rhombohedral Li2AuCl (space group #166) by DFT (r2SCAN) → ρ 5.82 g/cm³, energy above the lowest-energy combination of other phases 178 meV/atom, cohesive energy Ec 3.09 eV/atom
trigonal RhPt2Bi3 (space group #156), ISPIN = 1 by r2SCAN+D4 → ρ 13.32 g/cm³, N(EF) 0.558 per eV per atom
Yb7As3 (space group P63mc) by DFT (r2SCAN) → ρ 8.75 g/cm³, cohesive energy Ec 3.27 eV/atom, N(EF) 1.316 per eV per atom
cubic Na2TlSbS3 (space group #198) by r2SCAN+rVV10 → ρ 4.52 g/cm³, energy above the lowest-energy combination of other phases -7 meV/atom, cohesive energy Ec 3.23 eV/atom
monoclinic CaIrSiO5 (space group #15) by DFT (r2SCAN) → ρ 6.11 g/cm³, cohesive energy Ec 5.85 eV/atom
NbBO4 (space group I41/amd) by optB86b-vdW → ρ 5.19 g/cm³, energy above the lowest-energy combination of other phases -68 meV/atom [experimental value: density = 5.27 g/cm³ (zircon type, X-ray density)]
hexagonal TiTaN2 (space group #194) by DFT (PBE) → ρ 10.47 g/cm³, energy above the lowest-energy combination of other phases 48 meV/atom, cohesive energy Ec 7.37 eV/atom, N(EF) 0.64 per eV per atom
tetragonal GdCu2Si2 (space group #139) by r2SCAN+rVV10 → ρ 7.24 g/cm³, energy above the lowest-energy combination of other phases -106 meV/atom, cohesive energy Ec 5.07 eV/atom, N(EF) 0.23 per eV per atom
hexagonal Eu3Be3AsP2 (space group #189) by DFT (r2SCAN) → ρ 6.19 g/cm³, energy above the lowest-energy combination of other phases 34 meV/atom, cohesive energy Ec 4.00 eV/atom, N(EF) 0.60 per eV per atom
orthorhombic PtUTe (space group #44) by DFT (PBE) → ρ 13.30 g/cm³, energy above the lowest-energy combination of other phases 268 meV/atom, cohesive energy Ec 5.18 eV/atom, N(EF) 2.10 per eV per atom
NeCaF2 (space group Fm-3m) by DFT (r2SCAN) → ρ 3.54 g/cm³, cohesive energy Ec 3.95 eV/atom
antifluorite magnesium silicide, uniaxial strain ∥ [001]: -3% by DFT (PBEsol) → ρ 2.057 g/cm³, average nearest-neighbour interatomic distance 2.720 Å, shortest Mg–X distance (X in the first shell) 2.720 Å, distance from Mg to its farthest first-shell neighbor 2.720 Å, mean transverse strain ε_trans 0.563 % [experimental value: unstrained Mg2Si (Fm-3m): density = 1.94 g/cm³ (300 K)]